Calculated properties

r²SCAN+rVV10 run on Ba₂NiSb₂ (space group Ibam) finished: E_hull = 121 meV per atom, cohesive energy (E_coh) = 3.86 eV per atom, N(E_F) = 0.85 per eV per atom, unrenormalized Sommerfeld coefficient γ_0 = 10.05 mJ/(mol K²), ρ = 5.72 g/cm³, energy of formation including the spin-orbit interaction = -0.873 eV per atom
r2SCAN run on ZrFe2SiP (space group I4mm) finished: E_hull = 79 meV per atom, cohesive energy (E_coh) = 5.30 eV per atom, N(E_F) = 0.49 per eV per atom, unrenormalized Sommerfeld coefficient γ_0 = 5.75 mJ/(mol K²), ρ = 6.62 g/cm³
r2SCAN run on La2Mo2N5 (space group P4/mmm) finished: E_hull = 33 meV per atom, cohesive energy (E_coh) = 5.94 eV per atom, N(E_F) = 0.24 per eV per atom, unrenormalized Sommerfeld coefficient γ_0 = 5.04 mJ/(mol K²), ρ = 7.34 g/cm³
r2SCAN run on Zr4Ru3Zn (space group Pmmm) finished: E_hull = 24 meV per atom, cohesive energy (E_coh) = 5.99 eV per atom, N(E_F) = 0.29 per eV per atom, unrenormalized Sommerfeld coefficient γ_0 = 5.44 mJ/(mol K²), ρ = 8.66 g/cm³
r2SCAN run on SrNiIn₄ (space group Cmcm) finished: E_hull = 16 meV per atom, cohesive energy (E_coh) = 3.07 eV per atom, N(E_F) = 0.37 per eV per atom, unrenormalized Sommerfeld coefficient γ_0 = 5.28 mJ/(mol K²), ρ = 7.14 g/cm³
r2SCAN run on La₂Pd₃Zn₂ (space group C2/m) finished: E_hull = 90 meV per atom, cohesive energy (E_coh) = 3.97 eV per atom, N(E_F) = 0.57 per eV per atom, unrenormalized Sommerfeld coefficient γ_0 = 9.45 mJ/(mol K²), ρ = 8.39 g/cm³
r2SCAN run on Ca₅Al₄ (space group C2/m) finished: E_hull = 56 meV per atom, cohesive energy (E_coh) = 2.96 eV per atom, N(E_F) = 0.61 per eV per atom, unrenormalized Sommerfeld coefficient γ_0 = 12.96 mJ/(mol K²), ρ = 1.93 g/cm³
r2SCAN run on CuTaTe₂ (space group P2₁/m) finished: E_hull = 54 meV per atom, cohesive energy (E_coh) = 4.38 eV per atom, N(E_F) = 0.31 per eV per atom, unrenormalized Sommerfeld coefficient γ_0 = 2.88 mJ/(mol K²), ρ = 9.25 g/cm³, energy of formation including the spin-orbit interaction = -0.279 eV per atom
r2SCAN run on Y₃AuGa₁₂ (space group P4/mmm) finished: E_hull = 116 meV per atom, cohesive energy (E_coh) = 3.49 eV per atom, N(E_F) = 0.33 per eV per atom, unrenormalized Sommerfeld coefficient γ_0 = 12.6 mJ/(mol K²), ρ = 7.16 g/cm³, energy of formation including the spin-orbit interaction = -0.375 eV per atom
r2SCAN run on Sr₂Ca₃Pt₄ (space group P2₁/c) finished: E_hull = 0.0 meV per atom, cohesive energy (E_coh) = 4.55 eV per atom, N(E_F) = 0.36 per eV per atom, unrenormalized Sommerfeld coefficient γ_0 = 7.65 mJ/(mol K²), ρ = 7.94 g/cm³, energy of formation including the spin-orbit interaction = -0.873 eV per atom
r2SCAN run on Mg₃RuPd₂Sn₃ (space group P6̄2m) finished: E_hull = 8 meV per atom, cohesive energy (E_coh) = 3.70 eV per atom, N(E_F) = 0.38 per eV per atom, unrenormalized Sommerfeld coefficient γ_0 = 8.19 mJ/(mol K²), ρ = 7.39 g/cm³, energy of formation including the spin-orbit interaction = -0.428 eV per atom
r2SCAN run on La2Ir4PdAs3 (space group P-4m2) finished: E_hull = 100 meV per atom, cohesive energy (E_coh) = 5.68 eV per atom, N(E_F) = 0.33 per eV per atom, unrenormalized Sommerfeld coefficient γ_0 = 7.7 mJ/(mol K²), ρ = 12.23 g/cm³, energy of formation including the spin-orbit interaction = -0.765 eV per atom